When La5Pd2Bi (I4/mcm) is calculated with r²SCAN, the shortest La–Pd bond length is 3.12 angstrom and the shortest La–Bi bond length is 3.52 angstrom.

We ran HSE03+SOC on Hf2Mn (I4/mmm) and found that its electronic density of states near the Fermi level (within about 0.2 eV) is 0.983 states/eV per atom and its mean Fermi velocity ⟨vF⟩ is 2.827 10⁵ m/s.

When HfAg2 (I4/mmm) is calculated with r²SCAN, the crystal density is 11.85 g cm⁻³, the cohesive energy per atom is 4.02 eV atom⁻¹ and the DOS at the Fermi level is 0.297 per eV per atom.

When In2Si2O7 (Fd-3m) is calculated with GGA-PBEsol, the lowest Γ-point phonon frequency excluding acoustic modes (imaginary reported as negative) is 47.67 1/cm.

We ran HSE06 on K8MnGa4Al3O16(OH)4 (P1, triclinic) and found that its calculated bandgap energy is 1.91 eV.

When Sn-site As (As_Sn) in Sn33.33O66.67 glass (averaged over sites) is calculated with r²SCAN (remark: the same calculation in HSE06 failed its lab check; a learned potential made the glass), the transition level ε(0/+) measured from the VBM is 2.23 eV, the transition level ε(-/0) measured from the VBM is 1.29 eV and the transition level ε(-/+) measured from the VBM is 1.78 eV.

We ran r2SCAN+SOC on TaNb2Si4Ge2 (P1, triclinic) and found that its E_f is -0.42 eV atom⁻¹.

When Hf4MnRh3 (P4/mmm, tetragonal) (+2.4% strain along [110], no Poisson relaxation) is calculated with HSE06, the calculated bandgap energy is 0.00 eV.

When RbTcO3 (P-1) is calculated with r²SCAN, the rubidium electric field gradient (Vzz) is 3.85 ×10²¹ V/m², the quadrupole asymmetry parameter for rubidium is 0.05, the magnitude of the Rb quadrupole coupling constant is 12.4 MHz, the highest NQR transition frequency for Rb is 6.22 MHz, the technetium electric field gradient (Vzz) is 7.99 ×10²¹ V/m² and the quadrupole asymmetry parameter for technetium is 0.90.

When a NiSi/Al2O3 gate stack is calculated with r²SCAN (remark: a learned potential made the glass; this method failed a lab check: effective work function on HfO₂), the effective metal work function is 4.419 eV.

When hole transport in ordered HgSe0.25S0.75 (Pmn21, orthorhombic) is calculated with r2SCAN with spin–orbit coupling (remark: The undoped crystal's own electrons and holes change the coefficient by 10 μV/K or more up to 10¹⁹ per cm³ at 300 K, up to 10²⁰ at 600 K and up to 10²⁰ at 900 K, and the second set's often at heavier doping and lower temperature too. Those values, of which some even have their sign reversed, hang on the overlap, and on giving electrons and holes the same relaxation time. r2SCAN can close a real gap), the (PF/τ)_max (300 K) is 7.4 ×10¹⁰ W/(m K² s), the (PF/τ)_max (600 K) is 23 ×10¹⁰ W/(m K² s) and the (PF/τ)_max (900 K) is 38 ×10¹⁰ W/(m K² s).

When Cu2AsS3 (Cc, monoclinic) is calculated with r²SCAN, the calculated bandgap energy is 0.00 eV.